{"compound": "Ag1 Cu1 F3", "space_group": "Imma", "method": "DFT-r2SCAN", "logarithmic volume derivative of the magnetic moment": 0.03, "modulus of hydrostatic compression [GPa]": 103}
{"compound": "Cr1 Ge6 Ti2", "space_group": "C222", "method": "DFT-r2SCAN", "logarithmic volume derivative of the magnetic moment": 1.93, "modulus of hydrostatic compression [GPa]": 107}